First-principles data

## LiF5 (I4_1/amd)
optB88-vdW results
cell volume (24 atoms): 281.5 Å³

## HfWS3Se (P3m1)
PBE+D3(BJ) results
cell volume (6 atoms): 119.3 Å³

## Hg3ZnTe4 (Pm)
r2SCAN meta-GGA results
cell volume: 269.4 Å³
number of formula units Z: 1

## TiPt8 (I4/mmm)
EAM (force field) results
cell volume (18 atoms): 274.2 Å³

## wurtzite gallium mononitride
DFT (PBE) results
cell volume (4 atoms): 47.04 Å³

## PtWSe3 (P3)
r²SCAN+rVV10 results
cell volume: 1264 Å³
number of formula units Z: 12

## Mg2Pd2Al (Immm)
DFT-LDA results
cell volume: 167.2 Å³
number of formula units Z: 2

## YTiCu2Pd4 (Pmm2)
DFT (PBEsol) results
cell volume: 121.3 Å³
number of formula units Z: 1

## HfSiO4 (I41/amd)
r²SCAN0 results
cell volume: 255.4 Å³
number of formula units Z: 4

## B2 ZrRu (Pm-3m)
DFT (PBE) results
cell volume (Z = 1): 34.97 Å³

## AgTe (P-421m)
r²SCAN+D4 results
cell volume: 314.2 Å³
number of formula units Z: 6

## Sc4AlInN6 (C2)
PET-OMat-S (machine-learned potential) results
cell volume: 271.2 Å³
number of atoms in the cell: 24

## CrGa4 (Im-3m)
DFT (PBE) results
cell volume: 182.0 Å³
number of formula units Z: 2

## DyRu2Ge2 (I4/mmm)
r2SCAN meta-GGA results
cell volume (10 atoms): 175.5 Å³

## zinc-blende AlP (F-43m)
SevenNet-0 (machine-learned potential) results
cell volume (Z = 4): 166.7 Å³
volume per atom: 20.84 Å³

## dicobalt carbide (Co2C) (Pnnm)
r2SCAN meta-GGA results
cell volume: 53.49 Å³
number of formula units Z: 2
volume per atom: 8.915 Å³